Cl₆Li₂MnSr [R3, #146] was studied in r2SCAN+U, where its effective hole mass parallel to the ab plane equals 11 m₀ and its hole effective mass along [001] equals 9.7 m₀.
Within r2SCAN+U, Fe₃MnO₁₆P₄ [Pc, #7] is found to have a hole effective mass at 3° from the a axis of 6.8 m₀ and a hole effective mass mh* at 3° from the (001) normal of 29 m₀.
Within r²SCAN, AgHfKS₃ [P2₁/m, #11] is found to have a hole effective mass along b of 0.48 m₀, a mh* along [101] of 1.5 m₀ and a hole effective mass at 6° from [101̄] of 46 m₀.
As₂CaK₂Zn [Ibam, #72] was studied in r2SCAN+rVV10, where its hole mass along the a-axis equals 0.57 m₀, its hole effective mass along [001] equals 1.7 m₀ and its hole effective mass along b equals 3.3 m₀.
Within r2SCAN+rVV10, Br₅CeK [C2/c, #15] is found to have a hole mass along the a-axis of 2.7 m₀, a hole effective mass along b of 3.6 m₀ and a hole effective mass perpendicular to the ab plane of 10 m₀.
CdCuF₆Li [P3̄1c, #163] was studied in r²SCAN, where its effective hole mass parallel to the ab plane equals 6.5 m₀ and its hole effective mass along [001] equals 6.1 m₀.
Within r²SCAN, BiLuO₄ [P2/c, #13] is found to have a hole effective mass at 28° from the a axis of 1.6 m₀, a hole effective mass mh* at 28° from the (001) normal of 3.0 m₀ and a hole effective mass along b of 10 m₀.
Within r2SCAN+rVV10, C₈H₁₂CdN₆O₄S₂ [P2₁/c, #14] is found to have a hole mass along the a-axis of 3.2 m₀ and a hole effective mass along b of 3.7 m₀.
C₁₆H₈F₄N₂ [C2/c, #15] was studied in r2SCAN+rVV10, where its hole effective mass along b equals 5.7 m₀ and its hole effective mass mh* at 23° from the (001) normal equals 35 m₀.
Within r2SCAN+rVV10, MnS₆Sr₅ [C2/m, #12] is found to have a hole effective mass at 14° from the a axis of 7.6 m₀, a hole effective mass along b of 21 m₀ and a hole effective mass mh* at 14° from the (001) normal of 29 m₀.
Ga₂MnS₃Se [P1, #1] was studied in r²SCAN, where its effective mass of holes at 16° to the c-axis equals 1.0 m₀, its hole effective mass at 24° from [011] equals 2.5 m₀ and its hole effective mass mh* at 8° from the (100) normal equals 9.1 m₀.
manganese mononitride (MnN) [P1̄, #2] was studied in r²SCAN, where its hole effective mass mh* at 22° from the (001) normal equals 0.59 m₀, its hole effective mass at 14° from the a axis equals 2.5 m₀ and its mh* (22° from b*) equals 4.7 m₀.
Within r²SCAN, ordered Sc₀.₁₂₅Ga₀.₈₇₅N [Cm, #8] is found to have a hole effective mass at 3° from the a axis of 1.4 m₀, a hole effective mass along b of 2.0 m₀ and a hole effective mass mh* at 3° from the (001) normal of 2.2 m₀.
Within r²SCAN, CsCuO₈S₂ [C2/m, #12] is found to have a hole effective mass along b of 1.7 m₀ and a hole effective mass at 3° from the a axis of 6.8 m₀.
O₃PuV [P1̄, #2] was studied in r2SCAN+U, where its hole effective mass at 18° from [110] equals 26 m₀.
Within r2SCAN+rVV10, BiCl₆LiSn [P3̄1c, #163] is found to have an effective hole mass parallel to the ab plane of 0.78 m₀ and a hole effective mass along [001] of 0.93 m₀.